{"compound": "monoclinic LaSbS4", "space_group": "Pc, monoclinic", "method": "HSE06", "cell volume (Z = 2) [Å³]": 275.2}
{"compound": "monoclinic MgAu2Sn", "space_group": "Pm, monoclinic", "method": "SevenNet-l3i5 (machine-learned potential)", "remark": "doubtful", "volume of the unit cell (Z = 1) [Å³]": 83.59}
{"compound": "trigonal RaCa2As2", "space_group": "P-3m1, trigonal", "method": "PBEsol", "volume of the conventional unit cell [Å³]": 165.7, "number of atoms in the cell": 5}
{"compound": "orthorhombic CaYMnFeC4", "space_group": "Pmm2, orthorhombic", "method": "r2SCAN", "unit cell volume [Å³]": 101.7, "number of atoms in the cell": 8, "volume per atom [Å³]": 12.71}
{"compound": "tetragonal La5SnSi2", "space_group": "I4/mcm, tetragonal", "method": "r2SCAN", "conventional cell volume [Å³]": 974.1, "number of formula units Z": 4}
{"compound": "In", "space_group": "Im-3m", "method": "PBEsol+SOC", "conventional cell volume (2 atoms) [Å³]": 51.55}
{"compound": "Rb2V2Br3Cl3", "space_group": "Pm", "method": "r2SCAN", "remark": "not the ground state; doubtful: two programs disagree under PBEsol", "cell volume [Å³]": 288.7, "number of formula units Z": 1}
{"compound": "cubic Li4Zn4As3P", "space_group": "P-43m, cubic", "method": "MACE-MPA-0 (machine-learned potential)", "unit cell volume [Å³]": 208.0, "number of formula units Z": 1}
{"compound": "monoclinic MnSb2S4", "method": "r2SCAN+rVV10", "volume of the unit cell [Å³]": 657.2, "number of atoms in the cell": 28, "volume per atom [Å³]": 23.47}
{"compound": "LiAsF6", "space_group": "Fm-3m", "method": "r2SCAN", "unit cell volume [Å³]": 422.1, "number of formula units Z": 4}
{"compound": "tetragonal FePdP", "space_group": "P4/nmm, tetragonal", "method": "rVV10", "unit-cell volume [Å³]": 79.23, "number of formula units Z": 2}
{"compound": "SnSiO4", "space_group": "C2221", "method": "PBEsol", "unit-cell volume [Å³]": 387.5, "number of formula units Z": 4}
{"compound": "cubic Ir2ZnAl", "space_group": "Fm-3m, cubic", "method": "r2SCAN", "unit cell volume [Å³]": 215.9, "number of atoms in the cell": 16}
{"compound": "Rb2Ti2O5", "space_group": "C2/m", "method": "r2SCAN", "unit cell volume [Å³]": 298.8, "number of formula units Z": 2}
{"compound": "HfSi2C3", "space_group": "P3m1", "method": "LAK", "unit cell volume (Z = 1) [Å³]": 77.70, "volume per atom [Å³]": 12.95}
{"compound": "Cs3La2ScS6", "space_group": "Cm", "method": "PET-MAD-S 1.6+D3(BJ) (machine-learned potential)", "unit cell volume [Å³]": 716.1, "number of atoms in the cell": 24, "volume per atom [Å³]": 29.84}
{"compound": "GeSi3O8", "space_group": "P2/m", "method": "rigid-ion Morse (force field)", "unit-cell volume [Å³]": 103.3, "number of atoms in the cell": 12, "volume per atom [Å³]": 8.606}
{"compound": "monoclinic TiGe2O6", "space_group": "C2, monoclinic", "method": "PBE", "unit cell volume [Å³]": 289.9, "number of atoms in the cell": 18}
{"compound": "CuCdHgGaS4", "space_group": "I-4", "method": "PET-OMAD-S (machine-learned potential)", "conventional cell volume (16 atoms) [Å³]": 342.7, "volume per atom [Å³]": 21.42}
{"compound": "YNiIn2", "space_group": "Cmcm", "method": "PBEsol", "unit cell volume (Z = 4) [Å³]": 320.7, "volume per atom [Å³]": 20.04}
{"compound": "tetragonal CuGa2PSe2", "space_group": "I-4m2, tetragonal", "method": "HSE06", "volume of the unit cell (12 atoms) [Å³]": 258.5}
{"compound": "KCoF4", "space_group": "Cmcm", "method": "r2SCAN+U", "volume of the unit cell [Å³]": 403.7, "number of atoms in the cell": 24}
{"compound": "orthorhombic PdAg", "space_group": "Pmmn, orthorhombic", "method": "r2SCAN+SOC", "unit cell volume [Å³]": 64.14, "number of atoms in the cell": 4}
{"compound": "hexagonal ruthenium aluminide", "space_group": "P-6m2, hexagonal", "method": "PBE", "conventional cell volume [Å³]": 28.39, "number of atoms in the cell": 2}
{"compound": "AgGaGe5", "space_group": "P4/mmm", "method": "HSE06", "unit-cell volume (Z = 1) [Å³]": 136.9}
{"compound": "orthorhombic TaMoB4", "space_group": "Immm, orthorhombic", "method": "r2SCAN", "unit cell volume (12 atoms) [Å³]": 107.0}
{"compound": "orthorhombic Ba3Dy2P4S16", "space_group": "Pbcn, orthorhombic", "method": "r2SCAN0", "unit-cell volume [Å³]": 2522, "number of formula units Z": 4}
{"compound": "rhombohedral Rb2K2HgP2", "space_group": "R-3m, rhombohedral", "method": "PET-OMat-S (machine-learned potential)", "cell volume V (hexagonal axes) [Å³]": 817.2, "number of formula units Z": 3}
{"compound": "tetragonal MnFeGa2", "space_group": "P4/mmm, tetragonal", "method": "r2SCAN", "cell volume V (4 atoms) [Å³]": 53.72}
{"compound": "hexagonal Hf3NbC2N2", "space_group": "P-6m2, hexagonal", "method": "LDA", "unit-cell volume (8 atoms) [Å³]": 90.90}
{"compound": "rhombohedral CdZnTe2", "space_group": "R3m, rhombohedral", "method": "LDA", "volume of the unit cell (hexagonal axes, 12 atoms) [Å³]": 358.2}
{"compound": "orthorhombic Rh2BeAl", "space_group": "Cmmm, orthorhombic", "method": "r2SCAN", "unit cell volume (16 atoms) [Å³]": 190.6}